- CuAlBr4 (P-42c), holes: r²SCAN+SOC (remark: The holes are so heavy that they may hop rather than move in bands, which the calculation assumes) S at carrier concentration 1e+18 cm⁻³ and T = 300 K 673 μV K⁻¹, S at carrier concentration 1e+19 cm⁻³ and T = 300 K 476 μV K⁻¹, S at carrier concentration 1e+20 cm⁻³ and T = 300 K 285 μV K⁻¹, S at carrier concentration 1e+21 cm⁻³ and T = 300 K 138 μV K⁻¹
- NaPr2IrO6 (P21/c): r2SCAN formation energy per atom -2.4 eV per atom
- Sc2PdAu (P4/mmm): r2SCAN ωp 6.14 eV, root-mean-square Fermi velocity 6.31 ×10⁵ m/s, ρ·λ 8.56 ×10⁻¹⁶ Ω m², minimum plasma energy ħω_p 6.09 eV, Drude plasma energy (maximum over directions) 6.25 eV, resistivity–mean free path product along the best axis 8.53 ×10⁻¹⁶ Ω m²
- ScHfP2 (I41/amd): r2SCAN formation energy per atom -1.6 eV per atom
- Co2RhAl3 (P4/mmm): r2SCAN C11 318 GPa, C12 125 GPa, C13 122 GPa, C33 365 GPa, C44 142 GPa, C66 146 GPa
- ZnSe (11-20) (R3m), 9.9 Å film: PBEsol surface electron affinity (EA) 3.8 eV [expt.: ZnSe (F-43m): surface electron affinity = 4.09 eV (approximate value)]
- NbMoS4, 2D slab: r2SCAN work function φ 6.2 eV
- CeRuSi (P4/nmm): r2SCAN log-log slope of magnetic moment versus volume 1.69, bulk modulus B 74.1 GPa
- amorphous Si54La46 oxynitride with 40% N: r2SCAN (remark: a learned potential made the glass) formation energy per atom (ΔEf) -2.514 eV per atom
- TiNi6Zn5 (121) (P2/m), no spin: r2SCAN work function φ 4.8 eV
- CuVF6 (P-1): r²SCAN shifted to the HSE06 gap photon energy hν at the 1 per micron onset of direct absorption 3.41 eV, calculated offset of the absorption onset above the band gap 0.00 eV, photon energy hν at the 10 per micron onset of direct absorption 3.52 eV, direct contribution to the absorption coefficient at 589 nm 0.00 per μm, η_max of an ideal 0.5 μm thick solar cell (direct transitions only) 1.6 %
- TlVCl6 (C2/c): HSE06 calculated smallest direct band-gap energy Eg,dir 1.73 eV
- Zr6BiSb (Pm-3), 121Sb Mössbauer parameters: r2SCAN Sb Mössbauer isomer shift with respect to InSb 2.55 mm/s, Mössbauer quadrupole coupling of antimony 0.00 mm/s
- Al2Te2Se (Imm2), at 300 K: r²SCAN+rVV10 lattice thermal conductivity κL 6.8 W/(m·K), lattice thermal conductivity without isotope scattering 7.0 W/(m·K), κ_lat (grain size 100 nm) 4.2 W/(m·K), thermal diffusivity of the lattice 5.3 mm²/s, isochoric heat capacity per unit volume 1.27 MJ/(m³ K), heat-capacity-weighted mean anharmonic linewidth relative to frequency (%) 0.82
- Fe8Al18Si5 (R-3): r2SCAN formation energy per atom -0.1 eV per atom
- Si2BP (I212121): r2SCAN volume per atom 15 Å^3/atom
- TmMgSn (I4/mmm), holes: HSE06 maximum power factor divided by relaxation time at 300 K 0.052 ×10¹⁰ W/(m K² s), maximum power factor divided by relaxation time at 600 K 0.015 ×10¹⁰ W/(m K² s), maximum power factor divided by relaxation time at 900 K 0.039 ×10¹⁰ W/(m K² s)
- Pd8Cu2Au3 (P2/m): r2SCAN maximum ρλ over the transport axes 18.8 ×10⁻¹⁶ Ω m²
- CuAlTeO6 (P42nm): r²SCAN shifted to the HSE06 gap calculated offset of the absorption onset above the band gap 0.21 eV, photon energy hν at the 10 per micron onset of direct absorption 2.69 eV, direct contribution to the absorption coefficient at 589 nm 0.00 per μm, η_max of an ideal 0.5 μm thick solar cell (direct transitions only) 12.9 %
- K4SiGeAs4 (I222): PBEsol+D3(BJ) harmonic average of the effective mass of holes over crystal directions 0.779 m0, enthalpy of mixing ΔH_mix from the Ibam end members K2SiAs2 and K2GeAs2 1.196 meV atom⁻¹
- VAg3Au (Cmcm): r2SCAN (remark: not the ground state; doubtful) density of states within about 0.4 eV of the Fermi energy 0.689 states/eV per atom, Γ-point frequency of the computational cell's topmost phonon branch 223.2 cm⁻¹, enthalpy of mixing ΔH_mix from the I4/mmm end members VAu4 and VAg4 16.32 meV atom⁻¹
- HfGeTe4(010) (Cmc21) with a PdTe2(0001) (P-3m1) overlayer: r²SCAN+rVV10 with HSE06 band edges (remark: this method failed a lab check: a barrier's change between two metals on one substrate) electron barrier height 0.645 eV, hole barrier height 0.00685 eV
- CaAgAuZn2 (Imm2): r2SCAN lightness (L*) 90, CIELAB red-green coordinate a* 2, CIELAB yellow-blue coordinate b* 3, CIELAB chroma 3
- Tl3Cr2PuS6 (C2/m): r2SCAN formation energy per atom -1.0 eV per atom